DFT results

| Compound | Space group | System | Method | Result |
|---|---|---|---|---|
| SrSiF6 | R-3m | at 600 K | DFT (r2SCAN) | CV 3.29 MJ/(m³ K); third-order force as a percentage of the second-order force for classical thermal displacements 19 |
| iron(II) dihydrogen diphosphate | C2/c | T/K = 300 | r2SCAN+U | CV 2.23 MJ/(m³ K) |